DFT results

[r²SCAN with HSE06 band edges] Bi2W2O9 (Pbcn), O vacancy, site 8d at 0.25 0.01 0.41, in the growth that favours it most: formation energy with Fermi level at valence band top (charge +2) = -4.10 eV
[DFT (r2SCAN)] Ca2GaSi3 (Imm2): colour CIELAB (L*) = 70, colour CIELAB (a*) = 5, colour CIELAB (b*) = 0.00, colour CIELAB (C*) = 5
[DFT (r2SCAN)] Mg5Si3 (I4/mcm): unscreened plasma energy of free electrons = 3.35 eV, least unscreened plasma energy over polarisations = 2.43 eV, lowest plasmon = 14.45 eV, sunlight absorbed by an opaque piece = 44 %, daylight through a 10 nm film = 15 %, width of hyperbolic range = 0.00 eV
[DFT (r2SCAN)] Sc2W2C3 (C2/m): absorption of a small sphere in water (400 to 700 nm) = 16 μm²/μm³, absorption of a small sphere in water (700 to 1350 nm) = 6.0 μm²/μm³
[DFT (r2SCAN)] Y2PdAu3 (Pmm2): nearest neighbours (Pd–Au) = 2.67 Å, nearest neighbours (Au–Au) = 2.72 Å, nearest neighbours (Y–Pd) = 2.97 Å, nearest neighbours (Y–Au) = 3.04 Å
[r²SCAN+U] Na2NpBr6 (P42/mnm): sizes of spin moments (with spin-orbit coupling, Np) = 2.84 μB
[DFT (PBEsol)] CaMg2N2O8 (P-3): lowest optical phonon at the zone centre (negative if imaginary) = -153.0 cm⁻¹, mean electronic relative permittivity = 2.715, long-wavelength refractive index (mean over directions) = 1.648, birefringence (extraordinary less ordinary index) = -0.003
[r²SCAN+rVV10] GeO (Pca21), at 600 K: cubic forces at classical thermal displacements percent of harmonic = 24, four phonon percent of heat carrying phonons scattering = 13, tunnelling percent of conductivity = 3
[r²SCAN+rVV10] MgAlSiNaOx glass (Mg:Al:Si:Na = 38:31:20:11) (remark: a learned potential made the glass; this method failed its lab check; its conductivities tend to be low): Allen-Feldman thermal conductivity (100 K) = 0.511 W/(m K), Allen-Feldman thermal conductivity (150 K) = 0.755 W/(m K), Allen-Feldman thermal conductivity (200 K) = 0.925 W/(m K), Allen-Feldman thermal conductivity (250 K) = 1.04 W/(m K), Allen-Feldman thermal conductivity (400 K) = 1.23 W/(m K), Allen-Feldman thermal conductivity (500 K) = 1.29 W/(m K)
[DFT (r2SCAN)] Lu2Ta2O7 (Fd-3m): permittivity at 633 nm (ε1) = 0.77, permittivity at 633 nm (ε2) = 3.3
[r²SCAN+rVV10] CsCuPuSe3 (Cmcm): net magnetic moment = 0.00 μB per atom
[GFN1-xTB (tight binding)] InAl5NAs5 (Pmm2): lowest optical phonon at the zone centre (negative if imaginary) = -41.60 cm⁻¹
[r²SCAN+SOC] Ba3P6O6N8 (P-3), hole carriers: highest power factor over relaxation time (300 K) = 9.0 ×10¹⁰ W/(m K² s), highest power factor over relaxation time (600 K) = 16 ×10¹⁰ W/(m K² s), highest power factor over relaxation time (900 K) = 22 ×10¹⁰ W/(m K² s)
[DFT (r2SCAN)] Ag2SbGaTe4 (Ama2): volume = 33.8 Å³ per atom
[r²SCAN with HSE06 band edges] LiHo3Ge2O8F2 (C2/c), Zr on Ho's site, site 8f at 0.12 0.29 0.15, in the growth that favours it most: formation energy with Fermi level in mid gap = 0.19 eV
[DFT (r2SCAN)] Ca4Ta2O9 (P-3c1): net magnetic moment = 0.00 μB per atom